Ni$_2$V$_4$O$_9$ [#9]; r2SCAN+U; conventional cell volume (60 atoms): 594.6 Å³
Li3VO4 [P-43m]; r2SCAN meta-GGA; conventional cell volume: 83.60 Å³; number of formula units Z: 1
Na$_4$Cr$_3$NpS$_8$ [#166]; r2SCAN meta-GGA; conventional cell volume (hexagonal axes, Z = 3): 930.2 Å³
C$_{19}$H$_{17}$ClO [#4]; r2SCAN+rVV10; conventional cell volume: 738.0 Å³; number of formula units Z: 2
K3RbPd2H4 [Amm2]; MACE-MPA-0 (machine-learned potential); conventional cell volume (20 atoms): 442.3 Å³
Cu$_3$S$_2$ [#99]; DFT (PBEsol); conventional cell volume (Z = 1): 73.11 Å³
PtNi2Pb [I-4m2]; DFT (PBEsol); conventional cell volume (Z = 2): 115.9 Å³
C$_{10}$H$_7$N$_3$ [#2]; r2SCAN+rVV10; conventional cell volume (Z = 2): 389.2 Å³
CdZnSc4O8 [F-43m]; DFT (PBEsol); conventional cell volume: 688.9 Å³; number of atoms in the cell: 56
ordered Hf$_{0.5}$Ti$_{0.5}$S$_2$ [#115]; r2SCAN meta-GGA; conventional cell volume (6 atoms): 116.5 Å³
RbNa3O2 [P4/nmm]; r2SCAN meta-GGA; conventional cell volume: 379.0 Å³; number of atoms in the cell: 24
TiRh [#129]; SevenNet-l3i5 (machine-learned potential); conventional cell volume: 61.14 Å³; number of formula units Z: 2